First-principles data

| Formula | Symmetry | Case | Functional | Linear specific heat coefficient γ [mJ/(mol K²)] |
|---|---|---|---|---|
| Ta8Zn | - | (110) film, about 14 Å thick, with Ti for the outermost Ta | PBEsol+DMFT | 49.122 |
| CuNiPtHf | Pmmm, #47 | - | PBEsol+DMFT | 8.276 |
| AlCoFe₂Sc₂ | C2/m, #12 | (100)-plane biaxial strain: +2%, cell clamped out of plane | PBEsol+DMFT | 88.32 |
| Al₅Co | P-3m1, #164 | at the lattice parameters of PtAl₅ | PBEsol+DMFT | 15.252 |
| AlAuNb | P6₃/mmc, #194 | - | PBEsol+DMFT | 6.294 |
| CoIrBaB₂ | I-4m2, #119 | - | PBEsol+DMFT | 4.765 |
| HfMn2As2 | I4/mmm | - | PBEsol+DMFT | 13.600 |
| Ni₆Sc₂B | Fm-3m, #225 | (111) surface, thickness t = 8.6 Å | PBEsol+DMFT | 13.185 |
| GaRu₂SrAs | I4mm, #107 | - | PBEsol+DMFT | 4.225 |
| ordered VHfS₂.₅Se₁.₅ | Pm, #6 | - | PBEsol+DMFT | 22.002 |
| Tl₂Co | Fddd, #70 | - | PBEsol+DMFT | 29.547 |
| CuNiRh₄ | P3m1, #156 | uniaxial [0001] strain of -1.6% | PBEsol+DMFT | 44.892 |